DFT results

compound; symmetry; theory; formation energy [eV per atom]
CsCuF5; Immm; r²SCAN; -1.90